Computed values

## Ti<sub>8</sub>C<sub>3</sub>N<sub>4</sub> in C2/m, no. 12, neutral vacancy on the N sublattice (V<sub>N</sub>) (site 2 of 3), 30-atom cell, from the pure elements
PBEsol results
formation enthalpy: 5.05 eV

## CdGa2Po4 in I-4
r²SCAN+rVV10 results
E<sub>f</sub>: -0.25 eV atom⁻¹

## Sr<sub>5</sub>Mg in P4/mmm, no. 123
r2SCAN results
cohesive energy (E<sub>coh</sub>): 1.78 eV atom⁻¹
volumetric mass density: 2.55 g cm⁻³

## SrZrAs<sub>2</sub>O<sub>8</sub> in C2/m, no. 12
HSE06 results
remark: doubtful
m<sub>h</sub>* (harmonic average over directions): 4.842 mₑ

## ScHfSiAs in R3m, spin-orbit: if heavy
the Boltzmann equation for a metal (r²SCAN, scaled by Ziman's formula, with PBEsol's spin-orbit correction) results
phonon-limited resistivity at 77 K from the Ziman formula (r2SCAN, including any spin-orbit correction): 2.13 μΩ-cm

## C5H8ClN5O6 in P-1
r²SCAN + SOC results
valence-band spin-splitting energy: 0.00 meV
valence-band linear Rashba/Dresselhaus spin-splitting coefficient: 0.00 eV Å
CB spin splitting: 0.00 meV
linear spin-splitting coefficient of the conduction band: 0.00 eV Å

## Ba<sub>3</sub>LaYS<sub>6</sub> in R-3c, no. 167
r²SCAN+rVV10 results
linear pressure coefficient of E<sub>g</sub>: -30.6 meV/GPa
theoretical change in band gap per unit volumetric strain: 1.53 eV
theoretical derivative of the smallest direct gap with respect to ln V: 1.25 eV
bulk modulus under hydrostatic loading: 50.1 GPa

## MgFeCrO<sub>4</sub> in P4<sub>1</sub>22, no. 91
r²SCAN+U results
μ_Fe: 3.79 μ_B
μ_Cr: -2.35 μ_B

## Sr<sub>2</sub>Pt<sub>6</sub>AlP in R-3m, no. 166
r2SCAN results
R at λ = 450 nm: 48 %
R at λ = 550 nm: 51 %
R at λ = 633 nm: 51 %
R at λ = 650 nm: 51 %

## K<sub>4</sub>ZnP<sub>2</sub> in R-3m, no. 166
r²SCAN+rVV10 results
average Bader charge of K: 0.75 e
average Bader charge of Zn: 0.08 e
average Bader charge of P: -1.54 e

## Zr<sub>2</sub>Pd<sub>5</sub>Pt in Pbam, no. 55
r2SCAN results
R at λ = 450 nm: 68 %
R at λ = 550 nm: 63 %
R at λ = 633 nm: 61 %
R at λ = 650 nm: 60 %

## NiMnTeO<sub>6</sub> in P4<sub>2</sub>nm, no. 102
r²SCAN+U results
upper limit of the phonon spectrum: 761 1/cm
phonon band center: 411 1/cm
Debye temperature from the mean phonon frequency: 788 K
maximum phonon gap: 66 1/cm
zero-point energy: 76.4 meV per atom
mass-specific isochoric heat capacity at 298 K: 0.476 kJ/(kg K)